DFT results

According to DFT-r2SCAN, La3As2O7Br in P42/mnm has a total magnetic moment of 0.00 μB/formula unit.
At the r2SCAN+rVV10 level, NaInTe2O6 in Pbca shows a total magnetic moment of 0.00 μB/formula unit.
At the HSEsol level, Mn3Cd5Se4Te4 in R3m (remark: not the ground state) shows a total magnetic moment of 15.00 μB/formula unit.
At the DFT-HSE06 level, CoRuSc6 in I4/mmm shows a total magnetic moment of 3.05 μB/formula unit.
At the r2SCAN+rVV10 level, Li7SbTe2 in Cmcm shows a total magnetic moment of 0.00 μB/formula unit.
At the DFT-r2SCAN level, Ce7La4O20 in P-1 shows a total magnetic moment of 0.00 μB/formula unit.
According to DFT-r2SCAN, GaPbSrF7 in C2/m has a total magnetic moment of 0.00 μB/formula unit.
At the DFT (LDA) level, MnCdAsCl in P-6m2 (remark: another spin order may be lower) shows a total magnetic moment of 4.99 μB/formula unit.
At the rev-vdW-DF2 level, TiBaK2S5 in P21 shows a total magnetic moment of 0.00 μB/formula unit.
At the r2SCAN+rVV10 level, Cs4Pt3O9Te2 in P31m shows a total magnetic moment of 0.00 μB/formula unit.
At the r2SCAN+rVV10 level, La3BaSb3 in R3c (remark: the magnetic order is undecided) shows a total magnetic moment of 0.65 μB/formula unit.
According to r2SCANh, Ag24Sb7CS32 in Cm has a total magnetic moment of 0.00 μB/formula unit.
According to DFT-r2SCAN, D022 TaNi3 in I4/mmm has a total magnetic moment of 0.00 μB/formula unit.
At the DFT-PBEsol level, AuO2 in P42/mnm shows a total magnetic moment of 0.00 μB/formula unit.
According to r2SCAN+SOC, UNa2I6 in R-3 (remark: other calculations of this phase find no net moment) has a total magnetic moment of 1.91 μB/formula unit.
According to DFT-r2SCAN, MnHg7Cu16Ge8S32 in Cm (remark: the magnetic order is undecided) has a total magnetic moment of 5.00 μB/formula unit.
According to DFT-r2SCAN, Pt3ThB in P4mm has a total magnetic moment of 0.00 μB/formula unit.
According to r2SCAN+rVV10, Cs2InAsTe in C2/m has a total magnetic moment of 0.00 μB/formula unit.
According to DFT-r2SCAN, NbCoO4 in I41md has a total magnetic moment of 0.00 μB/formula unit.
At the DFT-PBE level, FeMn2K2S4 in Ccce shows a total magnetic moment of 0.00 μB/formula unit.
According to DFT-HSE06, VPd2Au in Fmmm has a total magnetic moment of 0.00 μB/formula unit.
According to r2SCAN+rVV10, WLaO3N in P1 has a total magnetic moment of 0.00 μB/formula unit.
At the r2SCAN+rVV10 level, K5In(CN2)3 in P1 shows a total magnetic moment of 0.00 μB/formula unit.
According to PBEsol+SOC, W2CoIr3 in R-3m (remark: not the ground state) has a total magnetic moment of 1.07 μB/formula unit.
At the DFT-PBE level, NiY3Si2 in Pnma shows a total magnetic moment of 0.01 μB/formula unit.
At the r2SCAN+rVV10 level, BeHg15Ag8GdB7Se32 in P2 (remark: the magnetic order is undecided) shows a total magnetic moment of 7.00 μB/formula unit.
According to DFT-PBE, Co2InSb in P21 (remark: another spin order may be lower) has a total magnetic moment of 1.48 μB/formula unit.
At the r2SCAN+rVV10 level, RaSrNBr in R-3m shows a total magnetic moment of 0.00 μB/formula unit.
According to DFT-r2SCAN, InCu4Hf in R-3m has a total magnetic moment of 0.00 μB/formula unit.
At the DFT-PBEsol level, HCrO2 in Cmcm (remark: another spin order may be lower) shows a total magnetic moment of 3.0 μB/formula unit.
According to MN15-L, Fe2Nb in Fd-3m has a total magnetic moment of 4.44 μB/formula unit.
According to DFT-PBE, AlErF6 in Imma (remark: 4f moments left out) has a total magnetic moment of 0.00 μB/formula unit.